[r2SCAN meta-GGA] amorphous Si0.8Ta0.2O2.1 on InAs (remark: a learned potential made the glass; this method failed its lab check): insulator density = 3.264 g/cm³, insulator's optical permittivity = 2.460
[r2SCAN meta-GGA] ZrNF [P2_1/c], at 300 kelvin: median speed (heat carriers along the best direction) = 3.1 km/s, median lifetime (heat carriers along the best direction) = 2.6 ps
[r2SCAN meta-GGA] VWNi6 (111) [P4/mmm]: surface energy = 2.82 J/m2
[HSE06 hybrid DFT] LiTlTc2O8 [C2/m]: computed least direct gap = 4.03 eV, computed band gap with spin-orbit coupling = 3.74 eV, computed least direct gap with spin-orbit coupling = 4.01 eV
[PET-OMat-S (machine-learned potential)] PdPt2Sb2 [R-3m], uniaxial [1-100] strain of +2%: lowest optical phonon at the zone centre (negative if imaginary) = 53.68 cm⁻¹
[r2SCAN meta-GGA] Y2MgAg3 [P-3m1]: formation energy = -0.29 eV/atom
[r2SCAN+rVV10] tin (100) in contact with molybdenum monocarbide (10−10): work of separation = 2.13 J/m², work of adhesion (at most twice the metal's surface energy) = 1.19 J/m², contact angle = 0 degrees, spacing = 2.12 Å
[HSE06+SOC] monoclinic AgO, mobile electrons: Seebeck coefficient at 300 K (doping 1e+18 per cm³) = -596 μV/K, Seebeck coefficient at 300 K (doping 1e+19 per cm³) = -398 μV/K, Seebeck coefficient at 300 K (doping 1e+20 per cm³) = -203 μV/K, Seebeck coefficient at 300 K (doping 1e+21 per cm³) = -50 μV/K